Calculations on Ga2Sb2S3Te3 [R-3m] with r2SCAN+D3(BJ) (remark: without LO-TO splitting) yield a highest optical phonon frequency at Γ of 272 cm⁻¹.
Calculations on TbMgNi [Cmcm] with DFT (r2SCAN) (remark: without LO-TO splitting) yield a highest optical phonon frequency at Γ of 233 cm⁻¹.
Calculations on As3 Ga2 In2 Sb1 [P3m1, No. 156] ((0001) plane strained biaxially by -1%) with GFN1-xTB (tight binding) (remark: without LO-TO splitting) yield a highest optical phonon frequency at Γ of 252 cm⁻¹.
With rev-vdW-DF2, we obtain for P2 Se3 [P3̄m1, No. 164] (remark: without LO-TO splitting) a highest optical phonon frequency at Γ of 357 cm⁻¹.
Calculations on Cu4 Rh1 Ta1 [F4̄3m, No. 216] with hybrid DFT (HSE06) (remark: without LO-TO splitting) yield a highest optical phonon frequency at Γ of 385 cm⁻¹.
Calculations on Fe2 Ge3 Mn1 [Cmmm, No. 65] with hybrid DFT (HSE06) (remark: doubtful; without LO-TO splitting) yield a highest optical phonon frequency at Γ of 312 cm⁻¹.
With PET-OMat-S (machine-learned potential), we obtain for F6 Mo1 Na1 Tl2 [Fm3̄m, No. 225] ((111) biaxial strain, ε∥ = +2%, ε⊥ = 0) (remark: without LO-TO splitting) a highest optical phonon frequency at Γ of 476 cm⁻¹.
Calculations on Be2Zn3CdSe4Te2 [P1] with DFT (PBEsol) (remark: without LO-TO splitting) yield a highest optical phonon frequency at Γ of 492 cm⁻¹.
With DFT (PBEsol), we obtain for TaNb2Si2 [P4/mbm] (remark: without LO-TO splitting) a highest optical phonon frequency at Γ of 474 cm⁻¹.
With r2SCAN+rVV10, we obtain for C₆H₁₂N₂S₂ [P2₁/c, No. 14] (remark: without LO-TO splitting) a highest optical phonon frequency at Γ of 3347 cm⁻¹.
With DFT (r2SCAN), we obtain for α-ZrSi [Pnma, No. 62] (remark: without LO-TO splitting) a highest optical phonon frequency at Γ of 396 cm⁻¹.
With MACE-MPA-0 (machine-learned potential), we obtain for La2Co4Bi3As [Amm2] (remark: without LO-TO splitting) a highest optical phonon frequency at Γ of 273 cm⁻¹.
Calculations on C11b Cr₂Al ((110) plane strained biaxially by +0.8%) with MACE-MPA-0 (machine-learned potential) (remark: without LO-TO splitting) yield a highest optical phonon frequency at Γ of 331 cm⁻¹.
With DFT (PBEsol), we obtain for Ni2Co3Pd [P-6m2] (-1.5% biaxial strain in the (11-20) plane) (remark: without LO-TO splitting) a highest optical phonon frequency at Γ of 322 cm⁻¹.
Calculations on In5 P4 Sb1 [Cm, No. 8] with MACE-MPA-0 (machine-learned potential) (remark: without LO-TO splitting) yield a highest optical phonon frequency at Γ of 317 cm⁻¹.
Calculations on Nb3 S6 V1 [P6₃22, No. 182] with DFT (r2SCAN) (remark: without LO-TO splitting) yield a highest optical phonon frequency at Γ of 420 cm⁻¹.
With rVV10, we obtain for O2 Ta1 [P3̄m1, No. 164] (remark: without LO-TO splitting) a highest optical phonon frequency at Γ of 561 cm⁻¹.
Calculations on Al1 Ta1 Zn1 [P4/nmm, No. 129] with PET-OMat-S (machine-learned potential) (remark: without LO-TO splitting) yield a highest optical phonon frequency at Γ of 292 cm⁻¹.
With DFT (r2SCAN), we obtain for Ba4Sn3O10 [I4/mmm] (remark: without LO-TO splitting) a highest optical phonon frequency at Γ of 686 cm⁻¹.
With DFT (r2SCAN), we obtain for As6 Ba1 Pt4 [C2/c, No. 15] (remark: without LO-TO splitting) a highest optical phonon frequency at Γ of 277 cm⁻¹.
With BLYP, we obtain for Nb1 Ni2 [I4/mmm, No. 139] (remark: without LO-TO splitting) a highest optical phonon frequency at Γ of 210 cm⁻¹.
Calculations on W3Mo3Pt2 [P-4m2] with PET-OMat-S (machine-learned potential) (remark: without LO-TO splitting) yield a highest optical phonon frequency at Γ of 209 cm⁻¹.
Calculations on K1 Nd1 O8 S2 [P1̄, No. 2] with DFT (r2SCAN) (remark: without LO-TO splitting) yield a highest optical phonon frequency at Γ of 1230 cm⁻¹.
With hybrid DFT (HSE06), we obtain for Cs2 F4 K1 Rb1 [P2/m, No. 10] (remark: without LO-TO splitting) a highest optical phonon frequency at Γ of 240 cm⁻¹.
With N12, we obtain for Ba1 O4 Zn3 [Cmmm, No. 65] (remark: without LO-TO splitting) a highest optical phonon frequency at Γ of 599 cm⁻¹.
Calculations on Cl1 Ho1 O1 [P4/nmm, No. 129] with DFT (r2SCAN) (remark: without LO-TO splitting) yield a highest optical phonon frequency at Γ of 543 cm⁻¹.
Calculations on Cd1 Mg1 O8 Pu2 [Cmmm, No. 65] with DFT (r2SCAN) (remark: without LO-TO splitting) yield a highest optical phonon frequency at Γ of 699 cm⁻¹.
With EAM (force field), we obtain for Ag3 Au4 [I4/mmm, No. 139] (remark: without LO-TO splitting) a highest optical phonon frequency at Γ of 152 cm⁻¹.
With DFT (PBEsol), we obtain for Cd3 Mg1 S1 Te3 [Amm2, No. 38] (constrained to the MgZn₃STe₃ lattice) (remark: without LO-TO splitting) a highest optical phonon frequency at Γ of 352 cm⁻¹.
Calculations on SnVS3Se [P3m1] with rVV10 (remark: without LO-TO splitting) yield a highest optical phonon frequency at Γ of 331 cm⁻¹.
With DFT (r2SCAN), we obtain for Ge1 Mg1 O6 Te1 [P3̄1c, No. 163] (remark: without LO-TO splitting) a highest optical phonon frequency at Γ of 751 cm⁻¹.
Calculations on AgBr3 [R-3m] with DFT (LDA) (remark: doubtful: it relaxed to a cell whose proportions differ from the given one's by over 8%; without LO-TO splitting) yield a highest optical phonon frequency at Γ of 184 cm⁻¹.